calcite-type InBO<sub>3</sub>, point defect Cu<sub>In</sub>; r2SCAN, against HSE06's band edges; donor ionization energy 4.33 eV; acceptor ionization energy ΔE<sub>A</sub> from the valence band edge 2.19 eV; ionisation energy of the defect's deepest level with respect to the closer band edge 2.19 eV
LiNi<sub>2</sub>P<sub>2</sub> (space group I4/mmm); r2SCAN meta-GGA; density of states within about 0.2 eV of the Fermi energy 0.482 states/eV per atom